DFT results

orthorhombic Ti4ZnCaO8 (Amm2, #38) by PBEsol+DMFT -> long-time d-shell moment in the paramagnet (maximum over sites) 0.321 μB, largest instantaneous d-electron local moment 1.379 μB, quasiparticle mass enhancement 1.494
MnAsSe4 (P-1) by PBEsol+DMFT -> long-time d-shell moment in the paramagnet (maximum over sites) 2.771 μB, largest instantaneous d-electron local moment 3.095 μB
spinel VMg2O4 by PBEsol+DMFT -> long-time d-shell moment in the paramagnet (maximum over sites) 0.971 μB, largest instantaneous d-electron local moment 1.524 μB
hexagonal titanium(III) nitride (P-6m2, #187) by PBEsol+DMFT -> long-time d-shell moment in the paramagnet (maximum over sites) 0.232 μB, largest instantaneous d-electron local moment 1.432 μB, quasiparticle mass enhancement 1.300
Ni2In-type NiMnSi, at 3 GPa by PBEsol+DMFT -> long-time d-shell moment in the paramagnet (maximum over sites) 2.169 μB, largest instantaneous d-electron local moment 2.735 μB
trigonal MoTiSiC3 (P3m1, #156), Ge atom occupying a C lattice site (site 1 of 6), 1 in 18 by PBEsol+DMFT -> long-time d-shell moment in the paramagnet (maximum over sites) 0.060 μB, largest instantaneous d-electron local moment 1.743 μB
orthorhombic V3Ta2 (Fmmm, #69), at 8 GPa by PBEsol+DMFT -> long-time d-shell moment in the paramagnet (maximum over sites) 0.299 μB, largest instantaneous d-electron local moment 1.896 μB, quasiparticle mass enhancement 1.227
monoclinic NiAlNa2O4 (P2/m, #10), at 6 GPa by PBEsol+DMFT (remark: not the ground state) -> long-time d-shell moment in the paramagnet (maximum over sites) 0.962 μB, largest instantaneous d-electron local moment 1.366 μB
triclinic RhIr2S8 (P-1, #2) by PBEsol+DMFT -> long-time d-shell moment in the paramagnet (maximum over sites) 0.094 μB, largest instantaneous d-electron local moment 1.207 μB, quasiparticle mass enhancement 1.032
monoclinic Cu2Co(001) surface (P2/m, #10), 12.3 Å film by PBEsol+DMFT -> long-time d-shell moment in the paramagnet (maximum over sites) 1.437 μB, largest instantaneous d-electron local moment 1.751 μB, quasiparticle mass enhancement 3.792
cubic Pt7V (Fm-3m, #225), at 2 GPa by PBEsol+DMFT -> long-time d-shell moment in the paramagnet (maximum over sites) 1.314 μB, largest instantaneous d-electron local moment 2.236 μB, quasiparticle mass enhancement 1.426
PdC2 (Pa-3) by PBEsol+DMFT -> long-time d-shell moment in the paramagnet (maximum over sites) 0.000 μB, largest instantaneous d-electron local moment 0.949 μB, quasiparticle mass enhancement 1.015
orthorhombic MnZrP (Pnma, #62), Hf atom occupying a Zr lattice site, 12.5% Hf by PBEsol+DMFT -> long-time d-shell moment in the paramagnet (maximum over sites) 1.658 μB, largest instantaneous d-electron local moment 2.445 μB
rhombohedral nickelous oxide (R-3m, #166) by PBEsol+DMFT -> long-time d-shell moment in the paramagnet (maximum over sites) 1.878 μB, largest instantaneous d-electron local moment 1.908 μB
orthorhombic MnScGe (Pnma, #62) by PBEsol+DMFT (remark: not the ground state) -> long-time d-shell moment in the paramagnet (maximum over sites) 3.192 μB, largest instantaneous d-electron local moment 3.428 μB
trigonal Ni2RhCo3 (P3m1, #156) by PBEsol+DMFT -> long-time d-shell moment in the paramagnet (maximum over sites) 0.847 μB, largest instantaneous d-electron local moment 1.648 μB, quasiparticle mass enhancement 2.168
tetragonal GaFe2AgTe4 (I-42m, #121) by PBEsol+DMFT -> long-time d-shell moment in the paramagnet (maximum over sites) 3.810 μB, largest instantaneous d-electron local moment 3.845 μB
trigonal SnFe2Sr3O9 (P-3, #147), neutral Sn-on-Fe antisite, 45-atom cell by PBEsol+DMFT -> long-time d-shell moment in the paramagnet (maximum over sites) 3.889 μB, largest instantaneous d-electron local moment 4.026 μB
rhombohedral Ni4CaSb2 (R-3m, #166) by PBEsol+DMFT -> long-time d-shell moment in the paramagnet (maximum over sites) 0.099 μB, largest instantaneous d-electron local moment 0.983 μB, quasiparticle mass enhancement 1.502
Ti2Ru3RhAl2 (I-4m2) by PBEsol+DMFT -> long-time d-shell moment in the paramagnet (maximum over sites) 0.072 μB, largest instantaneous d-electron local moment 1.524 μB, quasiparticle mass enhancement 1.111
full-Heusler AlFe2Ta, +1.6% biaxial strain in the (110) plane by PBEsol+DMFT -> long-time d-shell moment in the paramagnet (maximum over sites) 0.049 μB, largest instantaneous d-electron local moment 1.633 μB
HfTaTi2O8 (C2/m) by PBEsol+DMFT -> long-time d-shell moment in the paramagnet (maximum over sites) 0.397 μB, largest instantaneous d-electron local moment 1.227 μB, quasiparticle mass enhancement 1.582
orthorhombic CoZnTi4N2 (Amm2, #38) by PBEsol+DMFT -> long-time d-shell moment in the paramagnet (maximum over sites) 0.212 μB, largest instantaneous d-electron local moment 1.611 μB, quasiparticle mass enhancement 1.272
GaVO4 (Cmcm) by PBEsol+DMFT -> long-time d-shell moment in the paramagnet (maximum over sites) 0.030 μB, largest instantaneous d-electron local moment 1.474 μB